Simulation summary

r2SCAN+rVV10 run on NaAg2AcCl6 (space group R3) finished: electron effective mass = 0.42 m₀